Calculated properties

Calculations on BaXeF8 (P422, no. 89) with r2SCAN+rVV10 yield a volume of the unit cell of 145.3 Å³ and a number of formula units Z of 1.

Calculations on Ba2S3 (P2_1/c, no. 14) with r²SCAN yield a volume of the unit cell of 615.6 Å³ and a number of atoms in the cell of 20.

Calculations on In4AlP4Sb (Imm2) with r²SCAN yield a volume of the unit cell of 524.0 Å³ and a number of formula units Z of 2.

Calculations on GeTiSe4 (Cmmm) with BLYP yield a volume of the unit cell of 309.3 Å³, a number of formula units Z of 2 and a volume per atom of 25.77 Å³.

Calculations on hexagonal ReB2 (P63/mmc) with PBE yield a volume of the unit cell (6 atoms) of 55.01 Å³ and a volume per atom of 9.168 Å³.

Calculations on Ag2CdPbS2Se2 (Fmm2, no. 42) with PET-OMAD-S (machine-learned potential) yield a volume of the unit cell of 838.8 Å³, a number of formula units Z of 4 and a volume per atom of 26.21 Å³.

Calculations on Ga2AlN2Sb (I-4m2, no. 119) with PBE yield a volume of the unit cell (12 atoms) of 196.9 Å³.

With r²SCAN, we obtain for Ta28O33 (Amm2, no. 38) a volume of the unit cell of 1499 Å³ and a number of formula units Z of 2.

Calculations on Si6H16O4P2 (P-1) with SevenNet-l3i5+D3(BJ) (machine-learned potential) yield a volume of the unit cell of 336.9 Å³ and a number of atoms in the cell of 28.

Calculations on α-SnO (P4/nmm) with MS2 yield a volume of the unit cell of 71.04 Å³ and a number of formula units Z of 2.

Calculations on SnZrS4 (P-3m1, no. 164) with PBE+D3(BJ) yield a volume of the unit cell of 265.7 Å³ and a number of formula units Z of 2.

With MACE-MPA-0 (machine-learned potential), we obtain for B-Ta2O5 a volume of the unit cell (Z = 4) of 346.3 Å³.